{"compound": "zinc-blende SnGe", "method": "PW91", "unit cell volume [Å³]": 238.3, "number of formula units Z": 4}
{"compound": "Y2RuAgC", "space_group": "P4/mmm, tetragonal", "method": "optB88-vdW", "unit cell volume (Z = 1) [Å³]": 97.17}
{"compound": "Cr3PtSeTe3", "space_group": "P3m1", "method": "SevenNet-0 (machine-learned potential)", "unit cell volume [Å³]": 175.1, "number of formula units Z": 1}
{"compound": "K2Hg2BiSb", "space_group": "P-6m2", "method": "MACE-MPA-0+D3(BJ) (machine-learned potential)", "remark": "doubtful: it relaxed to a cell whose proportions differ from the given one's by over 8%", "unit cell volume (Z = 1) [Å³]": 197.9}